Li₂Zr₃N₄ in No. 166 / phonons alone in r²SCAN, at 300 K / electron mean free path λ at room temperature (r2SCAN): 2.0 nm
CaZnSi in P63/mmc / phonons alone in r²SCAN, at 300 K / electron mean free path λ at room temperature (r2SCAN): 7.6 nm